DFT (PBEsol) gives Al2ZnSe4 (I-42m) a unit cell volume of 327.8 Å³ and a number of atoms in the cell of 14. DFT (r2SCAN) gives NbPtCuZn (F-43m) a unit-cell volume of 235.7 Å³ and a number of atoms in the cell of 16. PET-MAD-S 1.6 (machine-learned potential) predicts that Ga3Al5P8 (P3m1) has a volume of the unit cell of 327.6 Å³ and a number of atoms in the cell of 16. DFT (r2SCAN) predicts that HgCuPt7KSi8 (P1) has a volume of the unit cell of 318.8 Å³, a number of atoms in the cell of 18 and a volume per atom of 17.71 Å³. DFT (PBEsol) predicts that ZnPdSr2 (R3m) has a volume of the unit cell (hexagonal axes) of 384.8 Å³ and a number of atoms in the cell of 12. PET-OMAD-S (machine-learned potential) predicts that In2SbBi (R3m) has a conventional cell volume (hexagonal axes, 12 atoms) of 434.6 Å³. DFT (PBEsol) gives Mo2WSi6 (C222) a unit-cell volume of 238.8 Å³, a number of formula units Z of 2 and a volume per atom of 13.27 Å³. r2SCAN+rVV10 predicts that Cr2HgMgO8 (C2/m) has a conventional cell volume of 316.6 Å³ and a number of formula units Z of 2. DFT (PBEsol) predicts that Au2Ti (I4/mmm) has a volume of the unit cell of 98.53 Å³ and a number of atoms in the cell of 6. hybrid DFT (HSE06) gives Cd3BeTe4 (I-42m) a cell volume of 503.9 Å³, a number of formula units Z of 2 and a volume per atom of 31.50 Å³. DFT (PBEsol) predicts that SnTaTi2 (Fm-3m) has a cell volume of 276.5 Å³ and a number of atoms in the cell of 16. PET-MAD-S 1.6+D3(BJ) (machine-learned potential) predicts that SnSSe (P3m1) has a unit cell volume of 219.8 Å³ and a number of atoms in the cell of 9. HSE06+D3 gives orthorhombic SiS2 (Ibam) a unit cell volume of 313.4 Å³, a number of atoms in the cell of 12 and a volume per atom of 26.12 Å³. DFT (r2SCAN) gives HgKF3 (Pnma) a conventional cell volume (Z = 4) of 343.8 Å³ and a volume per atom of 17.19 Å³. SevenNet-0 (machine-learned potential) gives AlBa (P-1) a cell volume (Z = 4) of 291.4 Å³. DFT (LDA) predicts that Al3Co2Mn (I4/mmm) has a cell volume (Z = 4) of 270.7 Å³. PET-OMat-S (machine-learned potential) gives Ca2RbCsP2 (P4mm) a unit cell volume of 207.0 Å³ and a number of formula units Z of 1. MACE-MPA-0 (machine-learned potential) gives AgNaClBr (R3m) a conventional cell volume (hexagonal axes) of 297.2 Å³ and a number of formula units Z of 3. DFT (PBEsol) predicts that Ga4Pd2Cu2Y3 (Cm) has a cell volume (Z = 2) of 396.6 Å³. DFT (r2SCAN) gives Pt2BiLiO4 (P4/nmm) a volume of the conventional unit cell of 208.0 Å³ and a number of formula units Z of 2. DFT (r2SCAN) gives rock-salt VC a volume of the unit cell of 71.20 Å³ and a number of atoms in the cell of 8. DFT (PBEsol) predicts that CaZnSi (P63/mmc) has a unit cell volume (6 atoms) of 122.2 Å³ and a volume per atom of 20.37 Å³. TPSS predicts that Au (Im-3m) has a conventional cell volume (2 atoms) of 35.08 Å³. r2SCAN+D3(BJ)-ATM gives TaRbF6 (Fm-3m) a unit-cell volume (Z = 4) of 830.4 Å³. DFT (r2SCAN) predicts that Mo3W4V2 (P-3m1) has a volume of the unit cell of 136.6 Å³, a number of formula units Z of 1 and a volume per atom of 15.18 Å³. Stillinger-Weber (force field) gives ordered CdSe0.5S0.25Te0.25 (Pmm2) a unit cell volume of 227.0 Å³ and a number of atoms in the cell of 8. SevenNet-l3i5 (machine-learned potential) predicts that Co5Ge3 (Cmmm) has a unit-cell volume (16 atoms) of 187.7 Å³. PBE+D3 predicts that Al5NP4 (Imm2) has a unit-cell volume (Z = 2) of 365.2 Å³. HISS+SOC predicts that La2SrS2F4 (I4/mmm) has a volume of the conventional unit cell of 323.5 Å³, a number of formula units Z of 2 and a volume per atom of 17.97 Å³. DFT (LDA) predicts that GaP has a volume of the unit cell of 156.9 Å³ and a number of atoms in the cell of 8. DFT (r2SCAN) gives Zr2HfPb3O9 (Cmmm) a volume of the unit cell (Z = 2) of 428.8 Å³. WC predicts that Sr4O2IBr3 (Cm) has a unit cell volume of 553.8 Å³ and a number of formula units Z of 2.